Computed values

HSE06 with spin-orbit coupling predicts that CuGaTeSe (Cc) has a difference between the direct and fundamental band gaps (HSE06+SOC) of 0.00 eV and a SOC-induced band gap narrowing (HSE06) of 0.14 eV.